Computed values

Task: estimate the r2SCAN+rVV10 result for FeMnPt4Ni4 (P4mm) (remark: not the ground state).
Answer: electronic density of states near the Fermi level (within about 0.2 eV) 0.769 states/eV per atom, spin polarisation of the electronic states near the Fermi level -55.78 % and maximum site-projected spin moment 4.065 μ_B

Q: What does HSE give for Au2GaPb2 (#36) (uniaxially strained by -0.75% along [100])?
A: The electronic density of states near the Fermi level (within about 0.2 eV) is 0.248 states/eV per atom.

Q: What does r²SCAN give for LaPtBi2 (#129)?
A: The electronic density of states near the Fermi level (within about 0.2 eV) is 0.634 states/eV per atom.

Task: estimate the PBEsol+SOC result for Pt2CoAl3 (P4/mmm).
Answer: electronic density of states near the Fermi level (within about 0.2 eV) 0.516 states/eV per atom

Q: What does r²SCAN give for MoPdNi2Ge2 (#99)?
A: The electronic density of states near the Fermi level (within about 0.2 eV) is 0.811 states/eV per atom.

Q: What does SG4 give for NiZnGe (P4/nmm)?
A: The electronic density of states near the Fermi level (within about 0.2 eV) is 0.539 states/eV per atom.

Q: What does HISS give for a (010) film of Nb3MoRu2 (about 13 Å thick ({110} on the underlying cubic axes))?
A: The electronic density of states near the Fermi level (within about 0.2 eV) is 0.477 states/eV per atom.

Q: What does r²SCAN give for ScSi2 (Cmcm)?
A: The electronic density of states near the Fermi level (within about 0.2 eV) is 0.361 states/eV per atom.

Task: estimate the HSE result for Mg2AlSi2 (#71) (uniaxially strained by -0.8% along [010]).
Answer: electronic density of states near the Fermi level (within about 0.2 eV) 0.282 states/eV per atom, E(ε) − E(0) 0.504 meV per atom and uniaxial tensile stress (negative in compression) -1.236 GPa

Task: estimate the HISS result for CoAuBi3 (#11).
Answer: electronic density of states near the Fermi level (within about 0.2 eV) 0.309 states/eV per atom

Task: estimate the r2SCAN+SOC result for the (001) face of ScHfAg (#62) (film thickness 12.0 Å).
Answer: electronic density of states near the Fermi level (within about 0.2 eV) 1.487 states/eV per atom

Q: What does LDA give for NbWSiC3 (P3m1) (-0.8% biaxial strain in the (10-10) plane)?
A: The electronic density of states near the Fermi level (within about 0.2 eV) is 0.440 states/eV per atom, the E(ε) − E(0) is 2.206 meV per atom and the average in-plane stress (σ_xx + σ_yy)/2 (tensile > 0) is -3.674 GPa.

Q: What does revTPSS give for TiIr6Rh (Fm-3m) (remark: doubtful)?
A: The electronic density of states near the Fermi level (within about 0.2 eV) is 0.719 states/eV per atom.

Task: estimate the r²SCAN result for the (001) face of Ta4Nb (#87) (film thickness 8.2 Å) (remark: doubtful).
Answer: electronic density of states near the Fermi level (within about 0.2 eV) 0.691 states/eV per atom

Q: What does HSE give for LuAl (#221) (uniaxially strained by +1.6% along [001])?
A: The electronic density of states near the Fermi level (within about 0.2 eV) is 0.345 states/eV per atom, the ⟨v_F⟩ is 8.020 10⁵ m/s, the E(ε) − E(0) is 1.122 meV per atom and the uniaxial tensile stress (negative in compression) is 1.018 GPa.

Task: estimate the LDA result for Ir3Co (#139) (uniaxially strained by +2% along [001], zero transverse strain).
Answer: electronic density of states near the Fermi level (within about 0.2 eV) 1.242 states/eV per atom, ⟨v_F⟩ 4.245 10⁵ m/s, spin polarisation of the electronic states near the Fermi level -0.97 % and maximum site-projected spin moment 0.426 μ_B

Task: estimate the SOGGA result for Mn3Ge (P63/mmc) (at 4 GPa).
Answer: electronic density of states near the Fermi level (within about 0.2 eV) 1.276 states/eV per atom, spin polarisation of the electronic states near the Fermi level 54.12 % and maximum site-projected spin moment 1.415 μ_B
Experimentally, Mn3Ge (D0_19, P63/mmc) at ambient pressure has an ordered moment of 2.4 μB (for Mn, 77 K, composition Mn3.4Ge).

Q: What does LDA (VWN) give for ScZrP2 (#166)?
A: The electronic density of states near the Fermi level (within about 0.2 eV) is 0.401 states/eV per atom and the ⟨v_F⟩ is 5.974 10⁵ m/s.

Task: estimate the rev-vdW-DF2 result for SnP (#166).
Answer: electronic density of states near the Fermi level (within about 0.2 eV) 0.089 states/eV per atom, Hill shear modulus 20.35 GPa, Young's modulus E in the Hill approximation 51.51 GPa, elastic stiffness c11 94.00 GPa, elastic stiffness c12 27.42 GPa and elastic stiffness c13 14.32 GPa

Q: What does BEEF-vdW give for AgOF (C2/m)?
A: The electronic density of states near the Fermi level (within about 0.2 eV) is 0.777 states/eV per atom.

Task: estimate the GGA-PBEsol result for Sc2PdSi2 (#127).
Answer: electronic density of states near the Fermi level (within about 0.2 eV) 0.547 states/eV per atom, Hill shear modulus 80.87 GPa, Young's modulus E in the Hill approximation 200.7 GPa, elastic stiffness c11 222.7 GPa, elastic stiffness c12 94.35 GPa and elastic stiffness c13 81.75 GPa

Q: What does GGA-PBEsol give for the (010) face of La2GaAl5 (#38) (film thickness 16.5 Å) (remark: doubtful)?
A: The electronic density of states near the Fermi level (within about 0.2 eV) is 0.496 states/eV per atom.

Q: What does LDA give for Mo2TiSe3Te3 (#8)?
A: The electronic density of states near the Fermi level (within about 0.2 eV) is 0.347 states/eV per atom.

Q: What does r2SCAN-L give for Sr2CaAl (#99)?
A: The electronic density of states near the Fermi level (within about 0.2 eV) is 0.940 states/eV per atom.